{"formula": "TaO5As", "sg": "Pnma, orthorhombic", "xc": "r2SCAN", "D_calc [g/cc]": 5.16, "cohesion energy [eV atom⁻¹]": 5.76}
{"formula": "B-tantalum(V) oxide", "case": "Ru_Ta defect", "xc": "HSE06", "(0/1−) acceptor level above the valence band [eV]": 2.28, "(0/1−) acceptor level below the conduction band [eV]": 2.42, "(1−/2−) double acceptor level above the valence band [eV]": 2.99, "(1−/2−) double acceptor level below the conduction band [eV]": 1.71, "(2−/3−) triple acceptor level above the valence band [eV]": 3.78, "(2−/3−) triple acceptor level below the conduction band [eV]": 0.93}
{"formula": "Ta10Sr17S42", "sg": "P1, triclinic", "xc": "HSE06", "theoretical band gap Eg [eV]": 2.7}
{"formula": "Zr3MnRb2O8", "sg": "R3m, rhombohedral", "xc": "r²SCAN+U", "enthalpy of formation [eV atom⁻¹]": -3.1}
{"formula": "NbZrGeC", "sg": "P-3m1, trigonal", "xc": "r2SCAN", "absorptive part of the interband relative permittivity at 3 eV": 15, "absorptive part of the interband relative permittivity at 5 eV": 10}
{"formula": "Bi4Ba8H2O", "sg": "I4/mmm, tetragonal", "xc": "HSE06", "theoretical band gap Eg [eV]": 1.0}
{"formula": "Al2GaPdIr2Zr3", "sg": "Amm2, orthorhombic", "xc": "PET-MAD-S 1.6 (machine-learned potential)", "enthalpy of formation [eV atom⁻¹]": -0.9}
{"formula": "SiO2-Al2O3-Y2O3 glass (23.3 mol% Al2O3 and 10 mol% Y2O3, balance SiO2)", "xc": "r²SCAN+rVV10", "remark": "a learned potential made the glass", "material density [g/cc]": 2.957, "Young's modulus of elasticity [GPa]": 88.5, "average cation coordination number": 4.48, "average bond length [Å]": 1.835, "formation energy E_f [eV atom⁻¹]": -3.17}
{"formula": "CsH(100) with a LiF(100) overlayer", "xc": "r²SCAN+rVV10", "interface separation energy [J/m^2]": 0.237, "minimum interfacial distance [Å]": 2.12, "interfacial dipole [eV]": 0.949}
{"formula": "β-gallia", "case": "Ag_i defect, growth conditions most conducive to defect formation", "xc": "r²SCAN with HSE06 band edges", "formation energy E_f of the defect with charge +1 for a Fermi level at the top of the valence band [eV]": 1.68, "formation energy E_f of the defect with charge 0 for a Fermi level at the top of the valence band [eV]": 5.83}
{"formula": "Be2RaP2", "sg": "I4/mmm, tetragonal", "xc": "r2SCAN", "hole conductivity effective mass (directional harmonic mean) [m_e]": 0.265}
{"formula": "HfBa4As4", "sg": "P-43n, cubic", "case": "temperature: 300", "xc": "r2SCAN", "max. principal κL (300 K, BTE, r2SCAN) [W/(m·K)]": 0.93, "directionally averaged lattice thermal conductivity κl at room temperature for a monoisotopic composition (Peierls–Boltzmann equation, r2SCAN) [W/(m·K)]": 0.93, "4-phonon to total scattering rate ratio for heat-carrying modes (phonon BTE, r2SCAN, 300 K) [%]": 3.6, "mean free path above which phonons carry half of the heat at room temperature (Boltzmann transport, r²SCAN) [nm]": 71.0, "κ_lat along the a axis at room temperature from the phonon Boltzmann equation in r2SCAN [W/(m·K)]": 0.93, "b-axis lattice thermal conductivity at room temperature from the Boltzmann transport equation with r2SCAN [W/(m·K)]": 0.93}